Task: estimate the DFT-r2SCAN result for Sn6Au5Ag (C2/m).
Answer: electric field gradient Vzz at Ag -4.23 ×10²¹ V/m² and (Vxx − Vyy)/Vzz at the Ag site 0.09